Computed values

MgNi2RhC (P4/mmm)
functional: DFT-r2SCAN
Vzz(Mg): 0.90 ×10²¹ V/m²
EFG asymmetry parameter η at the Mg site: 0.00
absolute value of the nuclear quadrupole coupling constant of magnesium: 4.35 MHz
highest nuclear quadrupole resonance frequency of magnesium: 1.30 MHz
Vzz(Ni): -3.19 ×10²¹ V/m²
EFG asymmetry parameter η at the Ni site: 0.85

HfLa2Cs2S6 (C2/m)
functional: r²SCAN+rVV10
Vzz(Cs): -12.1 ×10²¹ V/m²
EFG asymmetry parameter η at the Cs site: 0.17
absolute value of the nuclear quadrupole coupling constant of cesium: 1.00 MHz
highest nuclear quadrupole resonance frequency of cesium: 0.214 MHz
Vzz(La): 7.77 ×10²¹ V/m²
EFG asymmetry parameter η at the La site: 0.03

Rb2PdHBr6 (C2/m)
functional: r²SCAN+rVV10
Vzz(Rb): 1.00 ×10²¹ V/m²
EFG asymmetry parameter η at the Rb site: 0.48
absolute value of the nuclear quadrupole coupling constant of rubidium: 3.22 MHz
highest nuclear quadrupole resonance frequency of rubidium: 1.67 MHz
Vzz(H): 0.84 ×10²¹ V/m²
EFG asymmetry parameter η at the H site: 0.00

NiCeB4 (I4/mmm)
functional: DFT-r2SCAN
Vzz(Ni): -1.69 ×10²¹ V/m²
EFG asymmetry parameter η at the Ni site: 0.27
absolute value of the nuclear quadrupole coupling constant of nickel: 6.63 MHz
highest nuclear quadrupole resonance frequency of nickel: 3.35 MHz

HgLiNa2Br5 (Cmc2_1)
functional: r²SCAN+rVV10
Vzz(Li): 0.063 ×10²¹ V/m²
EFG asymmetry parameter η at the Li site: 0.94
absolute value of the nuclear quadrupole coupling constant of lithium: 0.061 MHz
highest nuclear quadrupole resonance frequency of lithium: 0.035 MHz

AgRh2Mg2Sc5 (P4/mbm)
functional: DFT-r2SCAN
Vzz(Mg): -0.49 ×10²¹ V/m²
EFG asymmetry parameter η at the Mg site: 0.01
absolute value of the nuclear quadrupole coupling constant of magnesium: 2.34 MHz
highest nuclear quadrupole resonance frequency of magnesium: 0.702 MHz
Vzz(Rh): 8.43 ×10²¹ V/m²
EFG asymmetry parameter η at the Rh site: 0.82

BiY3Se (Pnma)
functional: r²SCAN+rVV10
Vzz(Bi): -26.2 ×10²¹ V/m²
EFG asymmetry parameter η at the Bi site: 0.70
absolute value of the nuclear quadrupole coupling constant of bismuth: 267 MHz
highest nuclear quadrupole resonance frequency of bismuth: 42.7 MHz
Vzz(Se): 3.05 ×10²¹ V/m²
EFG asymmetry parameter η at the Se site: 0.78

AgMgCa2N (P4/mmm)
functional: DFT-r2SCAN
Vzz(Ca): -7.77 ×10²¹ V/m²
EFG asymmetry parameter η at the Ca site: 0.21
absolute value of the nuclear quadrupole coupling constant of calcium: 7.66 MHz
highest nuclear quadrupole resonance frequency of calcium: 1.64 MHz
Vzz(Mg): -4.79 ×10²¹ V/m²
EFG asymmetry parameter η at the Mg site: 0.00